DFT results

Crystal  Method  Remark  Result
tetragonal K2MgH4(001)/tetragonal SrZnF4(001)  r2SCAN+rVV10  -  interfacial work of separation 0.48 J m-2; shortest interfacial contact distance 2.56 Å; interface dipole -1.26 eV
tetragonal Ba2ZrS4(001)/monoclinic TaON(100)  r2SCAN+rVV10  -  interfacial work of separation 1.10 J m-2; shortest interfacial contact distance 2.55 Å; interface dipole -1.57 eV
Pm-3m HfIr3(100) on P4mm BaTiO3(100)  r2SCAN+rVV10  this method failed a lab check: work of separation  interfacial work of separation 3.35 J m-2
Cmcm Pd3S(110) on Fm-3m Cu(100), fit 4  r2SCAN+rVV10  -  interfacial work of separation 2.91 J m-2; shortest interfacial contact distance 2.42 Å; Φ(film) − Φ(substrate) 0.305 eV
cubic SiGe(110)/cubic CdTe(110)  r2SCAN+rVV10  -  interfacial work of separation 1.11 J m-2; shortest interfacial contact distance 2.52 Å; interface dipole 0.81 eV
cubic LuPd(100)/tetragonal ZrGeO4(001)  r2SCAN+rVV10  this method failed a lab check: work of separation  interfacial work of separation 3.68 J m-2
P63/mmc Zr(0001) on Cmcm YSi(010)  r2SCAN+rVV10  -  interfacial work of separation 2.17 J m-2; shortest interfacial contact distance 2.95 Å; Φ(film) − Φ(substrate) 1.86 eV
hexagonal MoC(11-20)/hexagonal Pd2Si(11-21)  r2SCAN+rVV10  -  interfacial work of separation 3.21 J m-2; shortest interfacial contact distance 1.87 Å; Φ(film) − Φ(substrate) -0.82 eV
tetragonal WSi2(001)/trigonal Ta2C(10-10), lattice match 4  r2SCAN+rVV10  -  interfacial work of separation 5.07 J m-2; shortest interfacial contact distance 2.52 Å; Φ(film) − Φ(substrate) 0.278 eV
orthorhombic SrCaSn(100)/cubic ZnS(110)  r2SCAN+rVV10  -  interfacial work of separation 0.82 J m-2; shortest interfacial contact distance 2.69 Å; interface dipole -1.91 eV
hexagonal MoP(10-11)/rhombohedral Ti2O3(11-20)  r2SCAN+rVV10  -  interfacial work of separation 2.16 J m-2; shortest interfacial contact distance 2.03 Å; Φ(film) − Φ(substrate) 0.663 eV
orthorhombic BaCl2(001)/cubic GaAs(111)B  r2SCAN+rVV10  -  interfacial work of separation 0.461 J m-2; shortest interfacial contact distance 2.36 Å; interface dipole -1.16 eV